First-principles data

We ran PBEsol+DMFT on Zr2VS4Se2 [P3m1, No. 156] (4 GPa) and found that its electronic specific heat coefficient Cel/T is 16.263 mJ/(mol K²).
When rhombohedral LaCuO3 ((0001) biaxial strain, ε = +1%) is calculated with PBEsol+DMFT, the electronic specific heat coefficient Cel/T is 3.780 mJ/(mol K²).
When Pd6AgAu3Sn2 [Cm, No. 8] is calculated with PBEsol+DMFT, the electronic specific heat coefficient Cel/T is 8.03 mJ/(mol K²).
We ran PBEsol+DMFT on V4CrMn [P4/mmm] and found that its electronic specific heat coefficient Cel/T is 16.314 mJ/(mol K²).
We ran PBEsol+DMFT on NaRuFeP2 [F222, No. 22] (F222 ordering) and found that its electronic specific heat coefficient Cel/T is 8.620 mJ/(mol K²).
When ScZrRuCo [F-43m, No. 216] is calculated with PBEsol+DMFT, the electronic specific heat coefficient Cel/T is 6.304 mJ/(mol K²).
When Fe3Ni3C2 [P321] (1 + 1 superlattice) is calculated with PBEsol+DMFT, the electronic specific heat coefficient Cel/T is 57.296 mJ/(mol K²).
When VO2 [Pa-3] is calculated with PBEsol+DMFT, the electronic specific heat coefficient Cel/T is 113.82 mJ/(mol K²).
We ran PBEsol+DMFT on FeIr3 [Pm-3m, No. 221] (uniaxial strain ε = +0.8% along [001]) and found that its electronic specific heat coefficient Cel/T is 14.844 mJ/(mol K²).
We ran PBEsol+DMFT on La3RhAl3Sn2 (10-10) [P-62m, No. 189] (d_slab = 6.4 Å) and found that its electronic specific heat coefficient Cel/T is 15.075 mJ/(mol K²).
We ran PBEsol+DMFT on CoSiPt4 [Cmmm, No. 65] and found that its electronic specific heat coefficient Cel/T is 33.072 mJ/(mol K²).
When AgCo3CuAl3 [P4mm, No. 99] is calculated with PBEsol+DMFT, the electronic specific heat coefficient Cel/T is 99.20 mJ/(mol K²).
We ran PBEsol+DMFT on TaCo2As2 [P-3m1] and found that its electronic specific heat coefficient Cel/T is 9.415 mJ/(mol K²).
We ran PBEsol+DMFT on IrCoAl2 [P4/mmm, No. 123] ((001) biaxial strain, ε = +3%) and found that its electronic specific heat coefficient Cel/T is 7.896 mJ/(mol K²).
When Ti2GeN [R-3m, No. 166] is calculated with PBEsol+DMFT, the electronic specific heat coefficient Cel/T is 6.572 mJ/(mol K²).
We ran PBEsol+DMFT on YNb2Al4 [I4/mmm, No. 139] and found that its electronic specific heat coefficient Cel/T is 8.512 mJ/(mol K²).
When BaNiPF [P4/nmm, No. 129] ((001) biaxial strain, ε = +0.8%) is calculated with PBEsol+DMFT, the electronic specific heat coefficient Cel/T is 3.500 mJ/(mol K²).
When WCoNi2 (100) [I4/mmm, No. 139] (d_slab = 3.5 Å) is calculated with PBEsol+DMFT, the electronic specific heat coefficient Cel/T is 21.380 mJ/(mol K²).
When Au5Ni2 [I4/mmm] (at 2 GPa) is calculated with PBEsol+DMFT, the electronic specific heat coefficient Cel/T is 27.377 mJ/(mol K²).
When Mn2InB2 [Cmmm, No. 65] is calculated with PBEsol+DMFT, the electronic specific heat coefficient Cel/T is 21.815 mJ/(mol K²).
When Co3Al4 [I4/mmm, No. 139] ((001)-plane biaxial strain: +1.5%, cell clamped out of plane) is calculated with PBEsol+DMFT, the electronic specific heat coefficient Cel/T is 49.245 mJ/(mol K²).
When Ni6SiAs [P4/mmm, No. 123] is calculated with PBEsol+DMFT, the electronic specific heat coefficient Cel/T is 11.072 mJ/(mol K²).
When Rh4Pt3 [Imm2, No. 44] is calculated with PBEsol+DMFT, the electronic specific heat coefficient Cel/T is 31.857 mJ/(mol K²).
When LiScRu2O6 [Pmc21] is calculated with PBEsol+DMFT, the electronic specific heat coefficient Cel/T is 31.68 mJ/(mol K²).